monoclinic nickelous sulfate (No. 11) / r2SCAN+U+rVV10 / net moment 0.00 μB/formula unit
orthorhombic lanthanum orthochromite (No. 74) / DFT (r2SCAN) / net moment 0.00 μB/formula unit
VFe2Rh (I4/mmm) / DFT (r2SCAN) (remark: doubtful; another spin order may be lower) / net moment 4.30 μB/formula unit
rhombohedral manganic oxide (No. 148) / r2SCAN+U / net moment 8.0 μB/formula unit
orthorhombic N8Pb2Si5 (No. 31) / DFT (r2SCAN) / net moment 0.00 μB/formula unit
cubic AgAuNi2 (No. 225) / GAM (remark: another spin order may be lower) / net moment 0.60 μB/formula unit
orthorhombic HfO4Sn (No. 29) / r2SCAN+rVV10 / net moment 0.00 μB/formula unit
hexagonal manganese monotelluride (No. 194) / hybrid DFT (HSE06) / net moment 0.00 μB/formula unit
FeCo3 (C2/m) / DFT-PBE / net moment 7.43 μB/formula unit
LiTmNiSn (F-43m) / DFT-PBEsol (remark: another spin order may be lower) / net moment 1.67 μB/formula unit
rhombohedral N40Si8Ta27WZn (No. 160) / DFT (r2SCAN) / net moment 0.00 μB/formula unit
PbCl2-type barium chlorobromide (No. 62) / DFT (r2SCAN) / net moment 0.00 μB/formula unit
Gd3BiO3 (C2/m) / DFT (r2SCAN) / net moment 0.00 μB/formula unit
chalcopyrite CaGeN2 / DFT (r2SCAN) / net moment 0.00 μB/formula unit
PtS (P42/m) / DFT (r2SCAN) / net moment 0.00 μB/formula unit
hexagonal CKO5Pu (No. 194) / PBEsol+SOC (remark: other calculations of this phase find no net moment) / net moment 2.77 μB/formula unit